With r2SCAN meta-GGA, we obtain for Rh5IrS8 (F-43m, cubic) (remark: metallic, and in good metals electrons carry most of the heat) a bulk over shear modulus of 5.79, a longitudinal sound speed of 5.24 km/s, a transverse sound speed of 1.96 km/s, a mean sound speed of 2.23 km/s, a Debye temperature of 259 K and a minimum lattice thermal conductivity of 0.78 W/(m K).
Calculations on PtAg6Au5 (Immm, orthorhombic) with r2SCAN meta-GGA yield a plasma frequency of 6.94 eV, a rms Fermi velocity of 11.6 ×10⁵ m/s, a resistivity times mean free path of 12.4 ×10⁻¹⁶ Ω m², a lowest plasma frequency of 6.69 eV, a highest plasma frequency of 7.38 eV and a resistivity times mean free path along best axis of 11.3 ×10⁻¹⁶ Ω m².
With G₀W₀@HSE06, we obtain for rock-salt strontium sulfide (Fm-3m, cubic) (after r2SCAN+rVV10 structural relaxation) a calculated least direct gap of 5.11 eV. Experimentally, it has a smallest direct gap of 4.83 eV (NaCl type, single crystal, 2 K, direct gap at X point).
Calculations on PbGa2O4 (Ama2, orthorhombic) (absolute temperature 300 K) with r2SCAN meta-GGA yield a lattice thermal conductivity of 1.2 W/(m K), an isotopically pure lattice thermal conductivity of 1.2 W/(m K), a lattice thermal conductivity in 100 nm grains of 1.1 W/(m K), a lattice thermal diffusivity of 0.58 mm²/s, an isochoric heat capacity of 2.13 MJ/(m³ K) and a heat capacity weighted anharmonic linewidth percent of frequency of 4.9.
Calculations on ScTiAl2 (P4/mmm, tetragonal) with r2SCAN meta-GGA yield a mean interband ε2 from 800 to 2500 nm of 26.
Calculations on VRh3Zn2 (P4/mmm, tetragonal) with r2SCAN meta-GGA yield an elastic constant (C11) of 288 GPa, an elastic constant (C12) of 181 GPa, an elastic constant (C13) of 168 GPa, an elastic constant (C33) of 280 GPa, an elastic constant (C44) of 105 GPa and an elastic constant (C66) of 119 GPa.
With r²SCAN with HSE06 band edges, we obtain for interstitial Tm in Tm3B5O12 (Pmna) (in the growth that favours it most) a formation energy with Fermi level in mid gap of 4.80 eV.
Calculations on Ba2ScTeO6 (Fm-3m, cubic) with r2SCAN meta-GGA yield a bulk modulus of 143 GPa.